With r²SCAN+U, we obtain for perovskite TmVO₃ a unit cell volume of 217.8 Å³, a number of atoms in the cell of 20 and a volume per atom of 10.89 Å³.
Calculations on Sn₂WS₅Se (P3m1, No. 156) with r²SCAN+rVV10 yield a unit cell volume (Z = 1) of 196.4 Å³.
Calculations on Hf2TiNbO8 (P1) with SevenNet-0 (machine-learned potential) yield a unit cell volume of 133.8 Å³ and a number of atoms in the cell of 12.
With r2SCAN meta-GGA, we obtain for TiNbIr₆ intermetallic (P4/mmm, No. 123) a unit cell volume (8 atoms) of 116.4 Å³ and a volume per atom of 14.55 Å³.
Calculations on Sn₂GeSi (P6̄m2, No. 187) with HSE12s yield a unit cell volume of 222.4 Å³ and a number of atoms in the cell of 8.
With r2SCAN meta-GGA, we obtain for TiO2-II (Pbcn) a unit cell volume of 122.6 Å³ and a number of formula units Z of 4.
Calculations on the hafnium zirconium aluminum nitride Hf₂ZrAlN (Cmcm, No. 63) with r2SCAN meta-GGA yield a unit cell volume (20 atoms) of 337.8 Å³.
Calculations on Fe (I4/mmm, No. 139) with DFT-LDA (remark: doubtful) yield a unit cell volume of 19.36 Å³ and a number of atoms in the cell of 2.
Calculations on the lanthanum hafnium niobium oxide LaHf₂NbO₈ (I4̄, No. 82) with MACE-MPA-0 (machine-learned potential) yield a unit cell volume (24 atoms) of 303.5 Å³ and a volume per atom of 12.64 Å³.
Calculations on Mn2FeNi (P4/mmm) with MACE-MPA-0 (machine-learned potential) yield a unit cell volume (Z = 1) of 48.31 Å³.
With r2SCAN meta-GGA, we obtain for HfZr₂SiC₄ (P3m1, No. 156) a unit cell volume of 118.1 Å³, a number of formula units Z of 1 and a volume per atom of 14.77 Å³.
Calculations on Na3Bi2 (C2/c) with DFT (PBEsol) yield a unit cell volume of 596.9 Å³ and a number of formula units Z of 4.
Calculations on orthorhombic BaTiO₃ with DFT (PBEsol) yield a unit cell volume of 126.8 Å³ and a number of formula units Z of 2.
Calculations on the hafnium cobalt nickel silicide HfCoNiSi₂ (I4̄m2, No. 119) with MACE-MPA-0 (machine-learned potential) yield a unit cell volume of 135.6 Å³ and a number of atoms in the cell of 10.
With r²SCAN+rVV10, we obtain for the copper tin oxide Cu₄SnO₄ (P2/c, No. 13) a unit cell volume (18 atoms) of 231.8 Å³ and a volume per atom of 12.88 Å³.
With DFT (PBEsol), we obtain for the tungsten titanium vanadium sulfide WTi₂VS₈ (Cmm2, No. 35) a unit cell volume of 435.3 Å³, a number of formula units Z of 2 and a volume per atom of 18.14 Å³.
Calculations on Ir3Ag2Cu2 (I4mm) with SevenNet-l3i5 (machine-learned potential) yield a unit cell volume (14 atoms) of 209.8 Å³.
Calculations on the calcium indium arsenide CaIn₂As (P4/mmm, No. 123) with DFT (PBEsol) yield a unit cell volume of 94.76 Å³ and a number of formula units Z of 1.
With r2SCAN meta-GGA, we obtain for the platinum boride Pt₄B₃ (C2/c, No. 15) a unit cell volume of 352.5 Å³ and a number of formula units Z of 4.
Calculations on Tl₂SeO₄ (Pnma, No. 62) with PBE+D3 (remark: D3 may have made this false) yield a unit cell volume (Z = 4) of 579.9 Å³.
Calculations on Fe₆GaSn intermetallic (P4/mmm, No. 123) with SevenNet-0 (machine-learned potential) yield a unit cell volume (Z = 1) of 104.3 Å³.
Calculations on W2STe3 (Cm) with vdW-DF2 yield a unit cell volume of 323.5 Å³ and a number of formula units Z of 2.
Calculations on tetragonal Na₃PO₄ with r2SCAN meta-GGA yield a unit cell volume of 781.4 Å³ and a number of atoms in the cell of 64.
With HSE06+D3, we obtain for Tl4I3Br (Pm-3m) a unit cell volume (8 atoms) of 316.0 Å³.